Simulation summary

Within PBE+D3(BJ), AuYS2 [No. 156] is found to have a cell volume (Z = 1) of 94.22 Å³ and a volume per atom of 23.55 Å³.

Within r²SCAN+D4, (C5H10PN)(CH2PN) [No. 1] is found to have a cell volume of 236.5 Å³, a number of atoms in the cell of 22 and a volume per atom of 10.75 Å³.

V2Pt3 [No. 63] was studied in hybrid DFT (HSE06), where its cell volume equals 282.0 Å³ and its number of atoms in the cell equals 20.

GeSi3 [P-4m2] was studied in PET-MAD-S 1.6 (machine-learned potential), where its cell volume equals 83.01 Å³, its number of atoms in the cell equals 4 and its volume per atom equals 20.75 Å³.

NbAs (niobium arsenide) [No. 109] was studied in DFT-PBEsol, where its cell volume equals 137.2 Å³ and its number of formula units Z equals 4.

Within DFT (r2SCAN), Tl2PbMo3Se4 [No. 11] is found to have a cell volume of 531.0 Å³ and a number of formula units Z of 2.

Within MACE-MPA-0 (machine-learned potential), PbSnSSe [No. 160] is found to have a cell volume (hexagonal axes) of 331.3 Å³ and a number of formula units Z of 3.

Within PET-MAD-S 1.6 (machine-learned potential), AuAg [No. 166] is found to have a cell volume (hexagonal axes, Z = 3) of 105.5 Å³.

Within SevenNet-l3i5 (machine-learned potential), RhGe [F-43m] is found to have a cell volume (8 atoms) of 160.4 Å³.

Mg2Ru5GaSi2 [No. 127] was studied in DFT (r2SCAN), where its cell volume (Z = 2) equals 290.2 Å³ and its volume per atom equals 14.51 Å³.

Within DFT-PBEsol, Ta4CdC2As [Amm2] (remark: doubtful: it relaxed to a cell whose proportions differ from the given one's by over 8%) is found to have a cell volume of 234.4 Å³ and a number of formula units Z of 2.

Within DFT (r2SCAN), Sc2MgO [R-3m] is found to have a cell volume (hexagonal axes) of 206.9 Å³, a number of atoms in the cell of 12 and a volume per atom of 17.24 Å³.

W2ReAlSi5 [No. 107] was studied in DFT (r2SCAN), where its cell volume equals 242.1 Å³ and its number of atoms in the cell equals 18.

CsRbCd2F6 [No. 225] was studied in DFT-PBE, where its cell volume equals 745.1 Å³ and its number of formula units Z equals 4.

AlSiCN [No. 156] was studied in DFT (r2SCAN), where its cell volume (Z = 1) equals 41.40 Å³.

Within DFT-PBEsol, HfWRuC [No. 187] is found to have a cell volume (8 atoms) of 108.5 Å³.

Sn2PbSi5 [Pm] was studied in SevenNet-l3i5 (machine-learned potential), where its cell volume (Z = 1) equals 217.2 Å³.

Within PET-MAD-S 1.6 (machine-learned potential), Ga5As2P3 [I-4m2] is found to have a cell volume of 424.5 Å³, a number of atoms in the cell of 20 and a volume per atom of 21.22 Å³.

Within PBE+U, BaCoO2 [No. 152] is found to have a cell volume of 204.6 Å³, a number of formula units Z of 3 and a volume per atom of 17.05 Å³.

In5As4Sb [No. 119] was studied in SOGGA, where its cell volume equals 582.9 Å³, its number of atoms in the cell equals 20 and its volume per atom equals 29.15 Å³.

Within DFT (r2SCAN), CuFe(NO)(CN)5 [No. 107] is found to have a cell volume (Z = 2) of 548.0 Å³ and a volume per atom of 19.57 Å³.

TiNb2Mo3 [No. 65] was studied in DFT (r2SCAN), where its cell volume equals 196.5 Å³ and its number of atoms in the cell equals 12.

Within vdW-DF2, NaB3O5 (sodium triborate) [No. 14] is found to have a cell volume of 1239 Å³ and a number of atoms in the cell of 108.

Within BEEF-vdW, Al2SeSI2 [No. 2] is found to have a cell volume of 435.2 Å³ and a number of formula units Z of 2.